Computed values

Task: estimate the r²SCAN+DMFT at 600 K with a fixed double counting result for orthorhombic TiNiSi (space group Pnma).
Answer: DMFT magnetic-ion character of the band-edge states (lesser of the two edge values, 0 if there is no gap or a broad band defines it) 0.00 %

Task: estimate the DFT (r2SCAN) result for V2MnFe (space group Fm-3m).
Answer: average net Bader charge per V atom 0.68 e, average net Bader charge per Mn atom -0.59 e and average net Bader charge per Fe atom -0.76 e

Q: What does PET-OMAD-S (machine-learned potential) give for gallium aluminum nitride (Ga2Al3N5) (space group I4/mmm) (at 4 GPa)?
A: The volume per atom is 8.6 Å^3/atom.

Q: What does r²SCAN+rVV10 give for Pca21 ZrO2(100) on I222 Ag2BaSnSe4(001)?
A: The work of separation (WoS) is 0.681 J/m2, the shortest interatomic distance across the interface is 2.14 Å and the potential step due to the interface dipole is 0.106 eV.

Task: estimate the r²SCAN+U+rVV10 result for iron chromium oxide (Fe2Cr2O9) (space group P-1).
Answer: computed bandgap 2.21 eV

Q: What does DFT (r2SCAN) give for lithium niobium telluride (LiNbTe2) (space group P63/mmc)?
A: The softest optical mode frequency at q = 0 (negative if unstable) is 35.14 cm-1.

Q: What does DFT (r2SCAN) give for titanium nickel silicide (Ti3Ni2Si4) (space group C2/m)?
A: The L* is 75, the CIELAB a* is 1, the CIELAB b* (+ yellow, − blue) is 3 and the C* is 3.

Q: What does r²SCAN + spin-orbit coupling give for conduction electrons in BaZn(SeO4)2 (space group R-3)?
A: The thermopower at 900 K for a doping level of 1e+18 cm⁻³ is -551 μV K⁻¹, the thermopower at 900 K for a doping level of 1e+19 cm⁻³ is -354 μV K⁻¹ and the thermopower at 900 K for a doping level of 1e+20 cm⁻³ is -170 μV K⁻¹.

Task: estimate the DFT (r2SCAN) result for silver cadmium fluoride (Ag2CdF4) (space group Cmmm).
Answer: average volume of silver atoms by Bader partitioning 20.2 Å^3, average volume of cadmium atoms by Bader partitioning 14.2 Å^3 and average volume of fluorine atoms by Bader partitioning 14.2 Å^3

Task: estimate the hybrid DFT (HSE06) result for NaCeTeS (space group R3m).
Answer: computed lowest direct bandgap 2.35 eV

Task: estimate the DFT (r2SCAN) result for MgPd2Zn3 (space group C2/m).
Answer: average net Bader charge per Mg atom 1.59 e, average net Bader charge per Pd atom -1.02 e and average net Bader charge per Zn atom 0.15 e

Task: estimate the DFT (PBEsol) result for Ba2La2Cu2Se3S3 (space group P-1) (superlattice period 2 + 2).
Answer: reciprocal of the direction-averaged inverse hole effective mass 1.375 m_e

Q: What does DFT (r2SCAN) give for the Li 1s level in lithium tantalum niobium oxide (Li4Ta3NbO12) (space group R3) (reference: lithium, in space group 229)?
A: The binding energy with respect to the top of the valence band is 52.48 eV, the core-level binding energy shift is -2.22 eV, the ΔBE (initial-state contribution) is -4.50 eV and the screening correction to the initial-state core-level shift is 2.28 eV.

Q: What does Boltzmann equation in r²SCAN give for ν-DyBO3 (space group P-1)?
A: The proportion of κL due to wave-like phonon tunnelling at room temperature (Boltzmann equation, r2SCAN) is 11.70 %, the max/min LTC anisotropy at room temperature (DFT-r2SCAN + BTE) is 1.85, the lattice thermal conductivity along the least conductive direction at room temperature (BTE, r2SCAN) is 2.26 W m⁻¹ K⁻¹, the average phonon linewidth-to-frequency ratio at room temperature from the Boltzmann transport equation with r2SCAN is 2.62 % and the mean phonon thermal conductivity at room temperature calculated with the r2SCAN functional is 3.2 W m⁻¹ K⁻¹.

Task: estimate the r²SCAN+rVV10 with HSE06 band edges result for a tetragonal BaSe3(101)/monoclinic Bi2O3(10-1) heterostructure.
Answer: valence band step from Bi2O3 to BaSe3 0.71 eV

Task: estimate the r²SCAN+rVV10 with HSE06 band edges result for Pm-3m YMg(110) on P21/m Bi2In4S9(100) (remark: this method failed a lab check: a barrier's change between two metals on one substrate).
Answer: n-type SBH -0.101 eV and p-type SBH 2.41 eV

Task: estimate the DFT (r2SCAN) result for titanium telluride (Ti2Te) (space group C2/m).
Answer: average net Bader charge per Ti atom 0.61 e and average net Bader charge per Te atom -1.22 e

Q: What does r²SCAN+rVV10 shifted to the HSE06 gap give for rubidium potassium zinc antimonide (Rb2K2ZnSb2) (space group R-3m)?
A: The computed onset–gap separation (E_onset − E_gap) is 0.65 eV, the threshold energy for direct absorption of 10 per micrometer is 2.54 eV, the optical absorption coefficient for vertical transitions at a wavelength of 589 nm is 0.43 per μm and the ideal solar cell efficiency for a 0.5 μm thick absorber with direct absorption only is 14.6 %.

Task: estimate the DFT (r2SCAN) result for Ca2MgIn9 intermetallic (space group P4/mmm).
Answer: ε2^inter(3 eV) 5.8 and ε2^inter(5 eV) 2.8

Q: What does OFR2 give for neutral Sn_i in yttrium indium tin carbide (Y4InSnC2) (space group P-6m2) (32 atoms per supercell)?
A: The N(E) within ~0.4 eV of EF is 0.385 states/eV per atom.

Task: estimate the DFT (r2SCAN) result for L12-ordered AgAu3.
Answer: ε2^inter(0.5 eV) 51, ε2^inter(0.75 eV) 13, ε2^inter(1 eV) 5.2, ε2^inter(1.25 eV) 2.8, ε2^inter(1.5 eV) 1.9 and ε2^inter(2 eV) 1.0

Task: estimate the DFT (r2SCAN) result for BaMgPdAg intermetallic (space group R3m).
Answer: magnitude of the Mg quadrupole coupling constant 12.1 MHz, highest ν_NQR(Mg) 3.63 MHz, Vzz(Pd) 5.41 ×10²¹ V/m², electric field gradient asymmetry η at the palladium nucleus 0.00, magnitude of the Pd quadrupole coupling constant 86.3 MHz and highest ν_NQR(Pd) 25.9 MHz

Q: What does HSE06 + spin-orbit coupling give for Y2Ag2TeSe3 (space group Cm)?
A: The thermoelectric power of the undoped crystal along its lowest-resistivity direction at 900 K is -264 μV K⁻¹, the S (undoped, second-best conducting axis, 900 K) is -20 μV K⁻¹ and the undoped Seebeck coefficient along the third-best conducting direction at 900 K is 515 μV K⁻¹.

Task: estimate the r²SCAN+U result for cesium nickel cobalt oxide (CsNi2CoO6) (space group P-31m).
Answer: bulk modulus B0 73 GPa

Task: estimate the HSE06 + spin-orbit coupling result for p-type transport in Hg2CdTe2S (space group Cmc21).
Answer: thermopower at room temperature for a doping level of 1e+18 cm⁻³ 459 μV K⁻¹, thermopower at room temperature for a doping level of 1e+19 cm⁻³ 274 μV K⁻¹, thermopower at room temperature for a doping level of 1e+20 cm⁻³ 125 μV K⁻¹ and thermopower at room temperature for a doping level of 1e+21 cm⁻³ 34 μV K⁻¹

Q: What does r²SCAN+U shifted to the HSE06 gap give for lithium iron chromium oxide (Li4FeCrO6) (space group P1)?
A: The computed onset–gap separation (E_onset − E_gap) is 0.09 eV, the threshold energy for direct absorption of 10 per micrometer is 2.43 eV, the optical absorption coefficient for vertical transitions at a wavelength of 589 nm is 0.00 per μm and the ideal solar cell efficiency for a 0.5 μm thick absorber with direct absorption only is 14.5 %.

Q: What does DFT (r2SCAN) give for yttrium platinum chromium oxide (YPtCrO6) (space group P-31c)?
A: The magnetization M is 0.11 μ_B/atom.

Q: What does r²SCAN+U shifted to the HSE06 gap give for double perovskite Ca2CrSbO6?
A: The static refractive index n(0) is 1.97, the high-frequency dielectric constant ε∞ is 3.88, the index of refraction at 589 nm is 2.01, the zero-frequency electronic birefringence Δn(0) is 0.009, the birefringence Δn at 589 nm is 0.009 and the Abbe number is 34.

Q: What does DFT (r2SCAN) give for a random mixed crystal of Ir0.492Pd0.508 (space group Fm-3m)?
A: The mean nearest-neighbour Ir–Ir distance is 2.70 Å, the ⟨dNN(Ir–Pd)⟩ is 2.75 Å and the mean nearest-neighbour Pd–Pd distance is 2.74 Å.

Task: estimate the hybrid DFT (HSE06) result for GeClI (space group Pnma).
Answer: computed bandgap 3.22 eV

Q: What does r²SCAN+rVV10 give for C2H8Co3O10S2 (space group P21/c)?
A: The computed bandgap is 1.35 eV.

Task: estimate the DFT (r2SCAN) result for Ta5Nb2Co6 intermetallic (space group R-3m).
Answer: magnitude of the Co quadrupole coupling constant 14.1 MHz and highest ν_NQR(Co) 2.77 MHz